Simulation summary

Compound  Space group  Method  Result
MnCs2F4  #139  r2SCANh  unit cell volume 273.8 Å³; number of atoms in the cell 14
Ga3Co6NbTi2  #71  PBEsol  unit cell volume 292.6 Å³; number of formula units Z 2; volume per atom 12.19 Å³
ZnAgAsSe4  #82  r²SCAN  unit cell volume 347.4 Å³; number of atoms in the cell 14
C6H7NO3S  #29  r2SCAN+rVV10  unit cell volume (72 atoms) 739.4 Å³
CuHgBrI  #156  r²SCAN  unit cell volume 128.7 Å³; number of formula units Z 1; volume per atom 32.18 Å³
ordered Sc0.5In0.5N  #115  PBE  unit cell volume (4 atoms) 61.37 Å³
Nb3WAl2  P4/mmm  PBEsol  unit cell volume (6 atoms) 98.66 Å³
orthorhombic CaCl2  #58  WC  unit cell volume (Z = 2) 165.0 Å³; volume per atom 27.50 Å³
LaGe  #11  HSE03  unit cell volume 107.9 Å³; number of formula units Z 2
YSbO4  #65  LDA  unit cell volume 153.5 Å³; number of formula units Z 2; volume per atom 12.79 Å³
α-W2ZrO8  -  HSEsol  unit cell volume 764.3 Å³; number of atoms in the cell 44
AuIrHf4  #123  HSE06  unit cell volume 118.1 Å³; number of atoms in the cell 6
BiLi3  #194  vdW-DF2  unit cell volume (Z = 2) 179.9 Å³
ZnSr3O4  #65  r²SCAN  unit cell volume (Z = 2) 250.0 Å³
Co2IrTi  #123  MACE-MPA-0 (machine-learned potential)  unit cell volume 50.92 Å³; number of atoms in the cell 4
Ni2ZrSi2  #139  r²SCAN  unit cell volume (Z = 2) 135.6 Å³
monoclinic Pb3P2O8  -  r²SCAN  unit cell volume 742.6 Å³; number of formula units Z 4
HfOS  I4/m  r2SCAN+rVV10  unit cell volume (24 atoms) 425.0 Å³
BaPdH3  I4/mcm  PBEsol  unit cell volume (20 atoms) 248.8 Å³; volume per atom 12.44 Å³
Ga2CuPd4Sc  #123  r²SCAN  unit cell volume 118.3 Å³; number of atoms in the cell 8
CdPb5Te6  #12  SevenNet-0 (machine-learned potential)  unit cell volume 822.6 Å³; number of formula units Z 2; volume per atom 34.27 Å³
MgBiO2Cl  #38  r2SCAN+rVV10  unit cell volume (Z = 2) 168.9 Å³
OsHBrCl5  #8  HSE06+D3  unit cell volume (16 atoms) 425.5 Å³
La2Pd5Cu2Ag  P4/mbm  r²SCAN  unit cell volume 358.2 Å³; number of formula units Z 2; volume per atom 17.91 Å³
NbZn2Al  P4/mmm  PBEsol  unit cell volume 59.27 Å³; number of formula units Z 1
Pt4NiAu  P4/mmm  r²SCAN  unit cell volume (Z = 1) 89.57 Å³
SrPb2(PF6)F5  P1  r2SCAN+rVV10  unit cell volume (15 atoms) 214.9 Å³
CdLa2BaSe5  #140  r2SCAN+rVV10  unit cell volume 1020 Å³; number of formula units Z 4; volume per atom 28.32 Å³
In2Zn3Pt3  #25  PET-OMAD-S (machine-learned potential)  unit cell volume 129.2 Å³; number of formula units Z 1
Al3Au3SeS5  #8  HISS  unit cell volume (24 atoms) 474.2 Å³
InAl2P3  Cc  HSE06  unit cell volume 528.0 Å³; number of atoms in the cell 24; volume per atom 22.00 Å³
Ge3As4  P63/m  r²SCAN  unit cell volume 377.1 Å³; number of formula units Z 2